crystal, symmetry, system, method, energy of cleavage [J/m2]
HfSTe, P2/m, "free-standing 2D crystal, layer count 2", PET-MAD-S 1.6+D3(BJ) (machine-learned potential), 0.4
ordered Sn0.5Ge0.5Se2, C2/c, "free-standing 2D crystal, 1L nanosheet", HSE06+D3, 0.2
VSe2H, R3m, "free-standing 2D crystal, layer count 3", vdW-DF3-opt1, 0.3
CdBr2, R-3m, "sheet, 1 layer", r2SCAN+rVV10, 0.2
GaS2, P-1, "free-standing 2D crystal, 1L nanosheet", rVV10, 0.3
KPb2C2O6F, P6_3/mmc, "free-standing 2D crystal, layer count 2", PET-OMAD-S+D3(BJ) (machine-learned potential), 0.7
Ge3S2I2, C2/m, "free-standing 2D crystal, layer count 2", r2SCAN+rVV10, 0.3
TiBi, P4/nmm, "sheet, 3 layers", r2SCAN+D3(BJ), 0.6
HfSnPtSe6, Cm, "sheet, 2 layers", rVV10, 0.4
SnO, Pca21, "sheet, 2 layers", vdW-DF, 0.2
MgV2O2F8, C2/m, "free-standing 2D crystal, 1L nanosheet", rVV10, 0.2
Hf2ZrS4Se2, C2, "free-standing 2D crystal, 1L nanosheet", rVV10, 0.4
PtPdTe3S, P3m1, "free-standing 2D crystal, 1L nanosheet", r2SCAN+D3(BJ), 0.9